crystal; space group; theory; remark; result
triclinic PON; No. 1; r2SCAN+rVV10; -; net magnetic moment 0.00 μB per formula unit
monoclinic yttrium platinum silicide (Y₄Pt₃Si); No. 6; r2SCAN meta-GGA; -; total magnetic moment per formula unit 0.00 μB
tetragonal Ti-Cr-Al compound Ti₄CrAl₃; No. 123; r2SCAN meta-GGA; -; magnetic moment 0.00 μB per formula unit
tetragonal thallium strontium cobalt oxide (TlSr₂CoO₅); No. 123; r2SCAN+U; -; magnetic moment 0.00 μB per formula unit
orthorhombic yttrium carbide (Y₃C); No. 71; optB86b-vdW; -; magnetic moment 0.00 μB per formula unit
rhodochrosite (MnCO₃); -; MS2; -; total magnetization 0.00 μB per formula unit
tetragonal Fe-Mn compound Fe₅Mn₃; No. 139; r2SCAN meta-GGA; another spin order may be lower; magnetic moment 24.40 μB per formula unit
Mn2FeMoO6; P1; r2SCAN+U; -; net magnetic moment per f.u. 0.00 μB
trigonal titanium tungsten oxide (TiW₃O₈); No. 156; r2SCAN+U; -; magnetic moment 0.00 μB/formula unit
cubic SrRuO3; Pm-3m; MS2; doubtful; net magnetic moment 2.00 μB per formula unit
orthorhombic Sr-Hg-Bi compound SrHg₂Bi; No. 63; r2SCAN meta-GGA; -; total magnetic moment per formula unit 0.00 μB
AlYO₃ perovskite; -; r2SCAN+rVV10; -; magnetic moment 0.00 μB per formula unit
Ba4Pd3O9; P1; r2SCAN meta-GGA; -; net magnetic moment 0.00 μB per formula unit
monoclinic WLiP₂O₇; No. 4; r2SCAN+U; -; magnetic moment per formula unit 3.00 μB
tetragonal TiAc₂O₂N₂; No. 139; r2SCANh; -; net magnetic moment 0.00 μB per formula unit
tetragonal gadolinium gold arsenide (Gd₂AuAs₄); No. 115; PW91; another spin order may be lower; net magnetic moment 14.09 μB/formula unit
trigonal yttrium cobalt silicide (YCo₂Si₃); No. 164; r2SCAN meta-GGA; -; net moment 0.00 μB/formula unit
orthorhombic Zn₄Te₃S; No. 31; r2SCANh; -; net moment per formula unit 0.00 μB
tetragonal U-Pt-Sn compound U₂Pt₂Sn; No. 127; DFT (PBEsol); other calculations of this phase find no net moment; total spin moment per formula unit 3.65 μB
wolframite-type FeVO4; P2/c; PBEsol+U; not the ground state; magnetic moment 5.00 μB/formula unit
tetragonal strontium lanthanum selenide (SrLa₂Se₄); No. 122; r2SCAN+rVV10; -; magnetic moment per formula unit 0.00 μB
BAsO3; P-3; r2SCAN+rVV10; -; magnetic moment 0.00 μB/formula unit
trigonal gadolinium aluminum oxide (GdAlO₃); No. 156; PBE+D3(BJ); another spin order may be lower; magnetic moment 7.0 μB per formula unit
rhombohedral nickel manganese oxide (NiMnO₃); No. 146; PBEsol+U; another spin order may be lower; total spin moment per formula unit 2.0 μB
hexagonal Y-Ir-Al compound YIr₂Al₃; No. 191; r2SCAN meta-GGA; -; total magnetic moment 0.53 μB/formula unit
cubic Mn₇LaO₁₂; -; DFT (PBEsol); -; magnetic moment 27.43 μB per formula unit
orthorhombic BaAlO₄B; No. 66; r2SCAN meta-GGA; -; total magnetic moment 0.00 μB/formula unit
tetragonal Mo-Pt-Al compound MoPt₂Al₇; No. 139; r2SCAN meta-GGA; -; magnetic moment 0.00 μB/formula unit
hexagonal Ni-Ag-Au compound Ni₈AgAu₃; No. 187; LAK; another spin order may be lower; magnetic moment 6.15 μB/formula unit
tetragonal Pt-Co-In compound Pt₂CoIn; No. 123; HSE06 hybrid DFT; another spin order may be lower; total magnetization 2.12 μB per formula unit
monoclinic Zn₂Cd₂Te₃Se; No. 5; HSEsol; -; total magnetic moment 0.00 μB per formula unit
tetragonal Gd-Nb-Ru compound GdNbRu₂; No. 123; r2SCAN meta-GGA; -; net moment per formula unit 6.91 μB